First-principles data

Task: estimate the r²SCAN+rVV10 with HSE06 band edges result for P63/mmc Ti2AlN(0001) on R-3c CaCO3(0001) (remark: this method failed a lab check: a barrier's change between two metals on one substrate).
Answer: E_c − E_F at the interface 2.03 eV and E_F − E_v at the interface 5.11 eV

Q: What does r²SCAN with HSE06 band edges give for InAlAs2(001) contacted by LaSn3 (remark: this method failed its lab check)?
A: The E_c − E_F at the interface is 0.22 eV and the E_F − E_v at the interface is 1.14 eV.

Task: estimate the r²SCAN with HSE06 band edges result for Ge(110) contacted by TiSb (remark: this method failed its lab check).
Answer: E_c − E_F at the interface 0.53 eV

Q: What does r²SCAN with HSE06 band edges give for InP(110) contacted by MoPt2Si3 (remark: this method failed its lab check)?
A: The E_c − E_F at the interface is 0.38 eV and the E_F − E_v at the interface is 0.96 eV.

Q: What does r²SCAN+rVV10 with HSE06 band edges give for Au(100) (Fm-3m) deposited on AuBr(001) (P4_2/ncm) (remark: this method failed a lab check: a barrier's change between two metals on one substrate)?
A: The E_c − E_F at the interface is 1.36 eV and the E_F − E_v at the interface is 1.14 eV.

Task: estimate the r²SCAN with HSE06 band edges result for AlGaN2(000-1) contacted by LaPd3 (remark: this method failed its lab check).
Answer: E_c − E_F at the interface 2.42 eV and E_F − E_v at the interface 1.76 eV

Q: What does r²SCAN+rVV10 with HSE06 band edges give for WC(10-10) (P-6m2) deposited on LiH(100) (Fm-3m), fit 2 (remark: this method failed a lab check: a barrier's change between two metals on one substrate)?
A: The E_c − E_F at the interface is 2.82 eV and the E_F − E_v at the interface is 1.15 eV.

Q: What does HSE give for Sc_Pt at the PtSi(001)/Si(001) interface (0.84×10¹⁴ atoms/cm²) (remark: another sort of site lies lower; an idealized interface; the same calculation in r2SCAN failed its lab check)?
A: The barrier height for electrons (Φ_B,n) is 0.97 eV and the Schottky barrier height to p-type material, φ_Bp is 0.18 eV.

Task: estimate the r²SCAN+rVV10 with HSE06 band edges result for Fd-3m MgCu2(111) on R-3m Ba3V2O8(0001) (remark: this method failed a lab check: a barrier's change between two metals on one substrate).
Answer: E_c − E_F at the interface 0.50 eV and E_F − E_v at the interface 4.84 eV

Q: What does r²SCAN with HSE06 band edges give for Er3Si5 on Ga2AsP(001) (remark: this method failed a lab check: a barrier's change between two contacts on one III–V crystal; this method failed a lab check: a barrier's change between two nitrides or other such compounds on Si or Ge; 4f levels left out)?
A: The E_c − E_F at the interface is 0.67 eV and the E_F − E_v at the interface is 1.14 eV.

Q: What does r²SCAN with HSE06 band edges give for AlAs(110) contacted by Au (remark: this method failed a lab check: a barrier's change between two contacts on one III–V crystal; this method failed a lab check: a barrier's change between two nitrides or other such compounds on Si or Ge)?
A: The E_c − E_F at the interface is 1.10 eV and the E_F − E_v at the interface is 0.891 eV.
Experiment gives Au on AlAs a Schottky barrier for electrons of 1.2 eV (300 K, n-type) and a Schottky barrier for holes of 0.96 eV (Fermi level above valence maximum at interface, from Schottky barrier data).

Q: What does r²SCAN+rVV10 with HSE06 band edges give for TiN(100) (Fm-3m) deposited on HfO2(100) (P4_2/nmc) (remark: this method failed a lab check: a barrier's change between two metals on one substrate)?
A: The E_c − E_F at the interface is 1.90 eV and the E_F − E_v at the interface is 4.40 eV.
In experiments on TiN on HfO2 (monoclinic), the Schottky barrier for electrons is 2 eV (film, XPS and XAS) and the Schottky barrier for holes is 3.7 eV (film, insulator valence band edge below metal Fermi level, photoelectron spectroscopy).